CrYB4 [Pbam], temperature: 300 by PBEsol -> four-phonon scattering fraction for heat-carrying phonons at 300 K (BTE, PBEsol) 1.1 %, phonon mean free path at 50% cumulative lattice thermal conductivity at 300 K (BTE, PBEsol) 293.4 nm